## MoPO4 (Cmcm)
r2SCAN+U results
remark: not an altermagnet
current spin polarization along the optimal direction: 0.00 %
max. AM spin splitting: 0.00 eV
avg. altermagnetic splitting ΔE_avg: 0.000 eV

## Fe3Co4Ge2 (P-3m1)
r2SCAN results
remark: not an altermagnet
current spin polarization along the optimal direction: 0.00 %
max. AM spin splitting: 0.00 eV
avg. altermagnetic splitting ΔE_avg: 0.000 eV

## MnTeO4 (I41md)
r2SCAN+U results
remark: not an altermagnet
current spin polarization along the optimal direction: 0.00 %
max. AM spin splitting: 0.00 eV
avg. altermagnetic splitting ΔE_avg: 0.000 eV

## MoFe2Ga4 (I4/mmm)
r2SCAN results
remark: not an altermagnet
current spin polarization along the optimal direction: 0.00 %
max. AM spin splitting: 0.00 eV
avg. altermagnetic splitting ΔE_avg: 0.000 eV

## TcO2 (P42/mnm)
r2SCAN results
current spin polarization along the optimal direction: 55 %
max. AM spin splitting: 0.68 eV
avg. altermagnetic splitting ΔE_avg: 0.136 eV
energy of the lowest non-altermagnetic order relative to the lowest altermagnetic order: 2.6 meV per magnetic atom